Calculated properties

Compound & Space group & Case & Method & Remark & Result \\
\hline
GaO6ScZn3 & R3m & at a temperature of 600 K & r2SCAN & - & cubic-to-harmonic force ratio in percent at classical thermal displacements 26; 100 × τ_4ph⁻¹/τ_total⁻¹ for heat-carrying modes 14; percentage contribution of tunneling to thermal conductivity 5 \\
BaCu5ZnP2 & P4/mmm & - & r2SCAN & - & Vzz at the Ba nucleus -6.11 ×10²¹ V/m²; electric field gradient asymmetry η at the barium nucleus 0.00; Ba NQCC (absolute value) 34.9 MHz; highest ν_NQR(Ba) 17.4 MHz; Vzz at the Zn nucleus 1.27 ×10²¹ V/m²; electric field gradient asymmetry η at the zinc nucleus 0.00 \\
H9Li5Pt2 & I4/mcm & - & r2SCAN+SOC & The undoped crystal's own electrons and holes change the coefficient by 10 μV/K or more up to 10¹⁹ per cm³ at 300 K, up to 10²⁰ at 600 K and up to 10²⁰ at 900 K, and the second set's often at heavier doping and lower temperature too. Those values, of which some even have their sign reversed, hang on the gap, and on giving electrons and holes the same relaxation time. r2SCAN usually makes a gap too narrow. HSE06 gives these bands a gap of 0.78 eV & a-axis electrical conductivity per relaxation time σ/τ of the undoped material at 300 K 0.053 ×10¹⁸ per Ω m s; a-axis electrical conductivity per relaxation time σ/τ of the undoped material at 600 K 0.69 ×10¹⁸ per Ω m s; a-axis electrical conductivity per relaxation time σ/τ of the undoped material at 900 K 2.0 ×10¹⁸ per Ω m s; intrinsic σ/τ along c at 300 K 0.11 ×10¹⁸ per Ω m s; intrinsic σ/τ along c at 600 K 1.3 ×10¹⁸ per Ω m s; intrinsic σ/τ along c at 900 K 3.7 ×10¹⁸ per Ω m s \\
BaGe2Rh2 & Fddd & - & r2SCAN & - & average net Bader charge per Ba atom 1.33 e; average net Bader charge per Rh atom -0.69 e; average net Bader charge per Ge atom 0.02 e \\
CuSiSm & P63/mmc & - & r2SCAN & - & elastic constant C11 199 GPa; elastic constant C12 48.4 GPa; elastic constant C13 75.7 GPa; elastic constant C33 106 GPa; elastic constant C44 57.6 GPa \\
Ca2GePt4Si3 & P-4m2 & - & r2SCAN & - & plasma energy ħω_p 4.92 eV; rms electron group velocity at EF 6.45 ×10⁵ m/s; resistivity–mean free path product (ρλ) 13.4 ×10⁻¹⁶ Ω m²; smallest principal plasma frequency 2.06 eV; highest plasma frequency ωp in any direction 5.84 eV; ρλ product along the best axis 9.54 ×10⁻¹⁶ Ω m² \\
ordered Co2Si0.5Ge0.5 & Imma & - & PBEsol+DMFT & - & largest screened d-shell local moment in the paramagnetic phase 0.419 Bohr magnetons; maximum short-time (τ = 0) d-shell moment 1.449 Bohr magnetons; mass enhancement m*/m 1.687 \\
CSb6Ti10 & P-31m & - & r2SCAN & - & Sb 5p orbital occupancy per atom 3.7; normalized first moment of the occupied Sb 5p projected density of states about EF -4.12 eV \\
B3Ge2Ni8 & Pmmn & - & r2SCAN & - & real part ε1 of the complex permittivity for 633 nm light -2.2; Im(ε) at 633 nm 25 \\
GaPt4Sn & P4/mmm & - & r2SCAN & - & average atomic basin volume of platinum from Bader analysis 20.6 Å^3; average atomic basin volume of gallium from Bader analysis 10.0 Å^3; average atomic basin volume of tin from Bader analysis 15.2 Å^3 \\
CdS3Se3Zn5 & R3 & superlattice with a 1 + 1 repeat & LDA (VWN) & - & calculated band gap 0.98 eV \\
GeN6Sr7 & Pbcn & antisite germanium on the nitrogen sublattice, crystallographic site 8d, x/a = 0.04, y/b = 0.4, z/c = 0.36 & r2SCAN with HSE06 band edges & further charges may be stable & unpaired-spin count for q = +3 0.00; unpaired-spin count for q = +2 1; unpaired-spin count for q = 0 1; unpaired-spin count for q = -1 0.00 \\
ZrGe0.1Si0.9O4 & I41/a & random alloy & HSE06 & - & bandgap calculated with spin–orbit coupling (SOC) 5.97 eV; calculated direct gap Eg^dir 6.09 eV; calculated bowing constant of the band gap 0.19 eV \\
BiMgSbSr2 & Cmc21 & (130) surface plane, Sr termination above Mg & r2SCAN+rVV10 & - & E_surf 0.67 J/m² \\
FeNiSe4 & P2/m & - & r2SCAN & - & formation enthalpy -0.30 eV/atom \\
K3Au3Sb2 & R-3m & - & r2SCAN+rVV10 & - & elastic constant C11 40.9 GPa; elastic constant C12 14.7 GPa; elastic constant C13 17.1 GPa; elastic constant C33 50.0 GPa; elastic constant C44 13.4 GPa; elastic constant C14 -7.1 GPa \\